At the r2SCAN with HSE06 band edges level, an O interstitial in silver ditungstate (No. 2) shows a relaxation energy (electron capture at charge 0) of 0.62 eV, a mean phonon energy (electron capture at charge 0) of 49 meV and a lower bound on the Huang Rhys factor (electron capture at charge 0) of 12.8.
At the r2SCAN with HSE06 band edges level, a N monovacancy in Ca2NbN3 (No. 15) (8f (0.14, 0.44, 0.06)) (remark: further charges may be stable) shows a relaxation energy (hole capture at charge +1) of 0.56 eV, a mean phonon energy (hole capture at charge +1) of 54 meV and a lower bound on the Huang Rhys factor (hole capture at charge +1) of 10.3.